BEEF-vdW gives PbCl2-type ThS2 (Pnma) a volume of the conventional unit cell (Z = 4) of 274.2 Å³ and a volume per atom of 22.85 Å³.

DFT (PBEsol) predicts that TaNbGe (I4mm) has a cell volume V (6 atoms) of 100.3 Å³.

SG4 gives La$_{5}$BiSe$_{4}$ (I4/m, no. 87) a cell volume of 573.7 Å³ and a number of atoms in the cell of 20.

PET-OMat-S (machine-learned potential) gives TiRuNiAl (P4mm) a unit cell volume of 54.25 Å³, a number of atoms in the cell of 4 and a volume per atom of 13.56 Å³.

DFT (PBEsol) predicts that Ag$_{3}$InGa$_{2}$O$_{6}$ (C2/m, no. 12) has a cell volume (24 atoms) of 306.4 Å³.

rVV10 gives cubic niobium mononitride a volume of the conventional unit cell of 88.60 Å³ and a number of formula units Z of 4.

PET-OMat-S (machine-learned potential) gives TaNbCoSi$_{2}$ (Imm2, no. 44) a conventional cell volume (Z = 2) of 142.0 Å³.

r²SCAN+rVV10 gives CrSO$_{4}$ (C2/c, no. 15) a unit cell volume (24 atoms) of 289.0 Å³ and a volume per atom of 12.04 Å³.

r²SCAN+D3(BJ) gives HfZr$_{3}$S$_{8}$ (P$\bar{4}$m2, no. 115) a cell volume of 244.9 Å³ and a number of atoms in the cell of 12.

HSE06 hybrid DFT predicts that CuInBi (P6$_{3}$mc, no. 186) has a unit-cell volume of 144.4 Å³ and a number of atoms in the cell of 6.

PET-OMAD-S (machine-learned potential) gives Sc$_{2}$Ta$_{2}$Al$_{3}$GaSi$_{4}$ (C2, no. 5) a conventional cell volume of 383.7 Å³ and a number of formula units Z of 2.

SCAN gives Na$_{2}$BiNbO$_{6}$ (R3, no. 146) a unit cell volume (hexagonal axes, Z = 3) of 403.2 Å³.

r²SCAN+rVV10 gives NH$_{4}$Mg(HSO$_{4}$)(SO$_{4}$)·2H$_{2}$O (P$\bar{1}$, no. 2) a cell volume (46 atoms) of 413.5 Å³.

r2SCAN meta-GGA gives rhenium tetrafluoride (I4/m, no. 87) a cell volume of 542.0 Å³, a number of atoms in the cell of 40 and a volume per atom of 13.55 Å³.

PBE+D3(BJ) predicts that TiMoSe$_{2}$Te$_{2}$ (P3m1, no. 156) has a unit cell volume of 135.9 Å³ and a number of formula units Z of 1.

r²SCAN+U predicts that Cu3FeO3 (Pca21) has a volume of the conventional unit cell of 382.5 Å³, a number of formula units Z of 4 and a volume per atom of 13.66 Å³.

DFT (PBEsol) predicts that SbVO$_{4}$ (Cmc2$_{1}$, no. 36) has a unit-cell volume of 299.0 Å³ and a number of formula units Z of 4.

r²SCAN+rVV10 gives Cs$_{2}$AlBrF$_{4}$ (P4/mmm, no. 123) a unit cell volume of 157.0 Å³, a number of formula units Z of 1 and a volume per atom of 19.63 Å³.

r2SCAN meta-GGA predicts that V2CSn MAX phase (P63/mmc) has a conventional cell volume (8 atoms) of 107.8 Å³.

MACE-MPA-0 (machine-learned potential) predicts that Mg3PdAl3Ge2 (P-62m) has a volume of the unit cell (Z = 1) of 161.9 Å³.

r2SCAN meta-GGA gives CaCu9Zn4 (I4/mcm) a unit-cell volume of 780.6 Å³, a number of formula units Z of 4 and a volume per atom of 13.94 Å³.

PET-OMat-S (machine-learned potential) gives tetragonal zirconium oxysulfide (P4/nmm, no. 129) a volume of the conventional unit cell of 83.63 Å³ and a number of atoms in the cell of 6.

r2SCAN meta-GGA gives SnPb$_{4}$CGe$_{4}$ (I$\bar{4}$m2, no. 119) a cell volume (20 atoms) of 569.1 Å³ and a volume per atom of 28.46 Å³.

revTPSS gives YInRh2O6 (Pmc21) a unit-cell volume of 224.6 Å³ and a number of atoms in the cell of 20.